Computed values

[HSE06 + SOC] NaLaMgTeO6 (space group P21/m), holes: highest power factor over relaxation time (300 K) = 20 ×10¹⁰ W/(m K² s), highest power factor over relaxation time (600 K) = 33 ×10¹⁰ W/(m K² s), highest power factor over relaxation time (900 K) = 37 ×10¹⁰ W/(m K² s)
[r2SCAN meta-GGA] HoCuSi (space group P63/mmc), (10-10) surface, ending in 2 Ho over CuSi: work function = 2.7 eV
[r²SCAN with HSE06 band edges] benitoite-type MgKP3O9, Li(Mg) (remark: further charges may be stable): unpaired electrons (charge 0) = 1, unpaired electrons (charge -1) = 0.00
[r²SCAN+rVV10] Fr2NaI (space group P4/mmm): field gradient Vzz (Fr) = -5.78 ×10²¹ V/m², field gradient's asymmetry (Fr) = 0.00, field gradient Vzz (Na) = 0.41 ×10²¹ V/m², field gradient's asymmetry (Na) = 0.00, quadrupole coupling size (Na) = 1.02 MHz, highest NQR line (Na) = 0.510 MHz
[r2SCAN meta-GGA] Co3FeHf4 (space group I4/mmm): mean Bader basin volume (Hf) = 14.1 Å³, mean Bader basin volume (Fe) = 17.6 Å³, mean Bader basin volume (Co) = 17.6 Å³
[DFT (PBEsol)] MoNb2Zr3O (space group Fd-3m): magnetic moment = 0.0 μB per atom
[r2SCAN meta-GGA] K3Ir2O6 (space group R-3): gap slope with pressure = -27.1 meV/GPa, theoretical gap slope with log volume = 1.50 eV, theoretical least direct gap slope with log volume = 0.01 eV, log moment slope with log volume = -0.17, hydrostatic bulk modulus = 55.2 GPa
[HSE06 hybrid DFT] Gd3SbO3 (space group C2/m): theoretical band gap = 1.1 eV
[r2SCAN meta-GGA] (101)-oriented MnLa2BaS5 surface (space group I4/mcm), top layer S, then BaMn and, on the other side, top layer La, then S: mean surface energy = 0.81 J/m², filled surface states above valence top = 0.14 eV, mean tensile surface stress averaged over directions = 0.2 N/m
[r²SCAN+rVV10] Sn2Ca5As6 (space group Pbam): magnetic moment = 0.0 μB per atom
[r²SCAN+rVV10] S4N2 (space group P42nm): theoretical band gap = 1.5 eV
[r2SCAN meta-GGA] Cu5ZnGaAl2 (space group Cmc21): volume = 13 Å³ per atom